{"compound": "C₆H₂₆N₄O₁₀S₂", "space_group": "P1̄", "method": "r²SCAN+rVV10", "electrons per atom (filled shells, C 2p)": 2.9, "band centre from the valence band top (filled shells, C 2p) [eV]": -4.89, "electrons per atom (filled shells, H 1s)": 0.6, "band centre from the valence band top (filled shells, H 1s) [eV]": -5.74, "electrons per atom (filled shells, O 2p)": 4.9, "band centre from the valence band top (filled shells, O 2p) [eV]": -2.49}
{"compound": "Ag1 Rh1 Se2", "space_group": "R3̄m", "method": "HSE06", "remark": "without LO-TO splitting", "highest zone-center phonon frequency [cm⁻¹]": 245}
{"compound": "Ca4 N4 Si1", "space_group": "P2₁/c", "system": "sulfur atom occupying a nitrogen lattice site (S_N), site 4e at 0.4 0.53 0.6, in the growth that favours it most", "method": "r²SCAN with HSE06 band edges", "remark": "further charges may be stable", "formation energy with Fermi level at valence band top (charge 0) [eV]": 2.35}
{"compound": "Fe2 Pt7", "space_group": "P3̄1m", "system": "+1.5% uniaxial strain along [0001]", "method": "PBEsol", "lattice constant a [Å]": 4.724, "lattice constant c [Å]": 6.757, "density [g/cm³]": 18.78, "mean distance to the nearest neighbour [Å]": 2.685, "shortest distance from Fe to its first shell of neighbours [Å]": 2.683, "longest distance from Fe to its first shell of neighbours [Å]": 2.728}
{"compound": "Ca2 Ge3 O8", "space_group": "C2/m", "method": "PBEsol, with the gap widened to HSE06's", "electronic permittivity with the gap widened to HSE06's": 3.3, "static permittivity with the gap widened to HSE06's": 11.0}
{"compound": "Ir1 Si1 Te1 (100)", "space_group": "P2₁/c", "system": "5.8 Å film", "method": "HSEsol", "calculated smallest direct gap [eV]": 0.699}
{"compound": "magnetoplumbite-type PbGa₁₂O₁₉", "method": "HSE06", "calculated least direct gap [eV]": 4.19, "calculated band gap with spin-orbit coupling [eV]": 4.01, "calculated least direct gap with spin-orbit coupling [eV]": 4.19}
{"compound": "Na3TcBr8", "space_group": "C222", "method": "r²SCAN+rVV10", "volume [Å³ per atom]": 29.3}
{"compound": "FeCo3", "space_group": "Fm-3m", "system": "(111) surface, ending in Co over Co and Co", "method": "r2SCAN", "work function [eV]": 4.34}
{"compound": "Co1 Si2 Tm1 (110)", "space_group": "Cmcm", "system": "no spin", "method": "r2SCAN", "work function [eV]": 3.43}
{"compound": "Ir1 O9 Sc2 Sr3", "space_group": "P3̄m1", "method": "r2SCAN", "sizes of spin moments (with spin-orbit coupling, Ir) [μB]": 1.06}
{"compound": "Ba1 P2", "space_group": "P2₁/c", "method": "r²SCAN+rVV10", "density [g/cm³]": 4.15, "energy above competing phases [meV/atom]": -4, "cohesive energy [eV/atom]": 4.13}